According to DFT (PBEsol), V3Nb2Al [P4/mmm] has a bulk modulus K of 170 GPa. At the DFT (r2SCAN) level, Sc2Pt2SbAs [Pm] shows a bulk modulus K of 126 GPa. At the DFT (r2SCAN) level, As₃In₂PtSr₂ [P6̄m2, no. 187] shows a bulk modulus K of 61 GPa. According to DFT (PBEsol), CN₂OY₄ [R3̄m, no. 166] has a bulk modulus K of 143 GPa. At the DFT (r2SCAN) level, BaF₆Ge [R3̄m, no. 166] shows a bulk modulus K of 60 GPa. According to DFT (r2SCAN), VCr4Ir5 [P4/mmm] has a bulk modulus K of 231 GPa. At the HISS level, Ni₂W [P6/mmm, no. 191] shows a bulk modulus K of 298 GPa. According to DFT (r2SCAN), zinc-blende ZnS [F-43m] has a bulk modulus K of 79 GPa. As measured, it has a bulk modulus of 75 GPa (zincblende). At the r²SCAN+rVV10 level, BeNa₆O₄ [P6₃mc, no. 186] shows a bulk modulus K of 69 GPa. According to DFT (r2SCAN), Al₂BRu₂Y [P4/mmm, no. 123] has a bulk modulus K of 155 GPa. At the DFT (r2SCAN) level, BaK₃O₁₂Ta₄ [Im3̄m, no. 229] shows a bulk modulus K of 206 GPa. According to DFT (r2SCAN), Mo₃PdTi₄ [Pmmm, no. 47] has a bulk modulus K of 180 GPa.